Simulation summary

α-SnS (space group Pnma) | DFT-PBE | cell volume V: 205.0 Å³ | number of formula units Z: 4
Au1 Pb1 (space group P6<sub>3</sub>/mmc) | DFT-r2SCAN | volume of the conventional unit cell (4 atoms): 101.8 Å³
Lu2Hf2O5Se2 (space group I4/mmm) | DFT-r2SCAN | unit cell volume: 369.2 Å³ | number of formula units Z: 2 | volume per atom: 16.78 Å³
C15 LaIr<sub>2</sub> | DFT-PBE | unit-cell volume: 463.9 Å³ | number of atoms in the cell: 24 | volume per atom: 19.33 Å³
ZnTeO3 (space group Pnma) | MACE-MPA-0 (machine-learned potential) | volume of the unit cell: 252.4 Å³ | number of atoms in the cell: 20
B1 In4 (space group P2/m) | DFT-r2SCAN | cell volume V (Z = 7): 805.0 Å³ | volume per atom: 23.00 Å³
Ni1 Pt1 Si2 (space group Pmn2<sub>1</sub>) | DFT (LDA) | unit-cell volume (Z = 2): 106.1 Å³
Ag5Hg4P8Cl5 (space group C2/m) | DFT-r2SCAN | volume of the unit cell: 977.7 Å³ | number of formula units Z: 2
CrS (space group I4/mmm) | r2SCAN+rVV10 | unit-cell volume (Z = 4): 152.0 Å³
Ni1 Ru1 Si2 (space group P4/mmm) | DFT-PBEsol | volume of the conventional unit cell (4 atoms): 46.61 Å³
Pb4 S3 Te1 (space group C2/m) | DFT-HSE06 | unit cell volume: 454.3 Å³ | number of formula units Z: 2
SrMg3ZnO5 (space group Cm) | DFT-PBEsol | cell volume V (20 atoms): 224.6 Å³